Calculated properties

According to r2SCAN, La12Rh6Sn (Im-3) has an electric field gradient (EFG) Vzz at lanthanum nuclei of -7.68 ×10²¹ V/m², a quadrupole asymmetry parameter for lanthanum of 0.48, an absolute value of the nuclear quadrupole coupling constant of lanthanum of 38.2 MHz, a highest nuclear quadrupole resonance frequency of lanthanum of 8.00 MHz, an electric field gradient (EFG) Vzz at rhodium nuclei of 12.7 ×10²¹ V/m² and a quadrupole asymmetry parameter for rhodium of 0.81.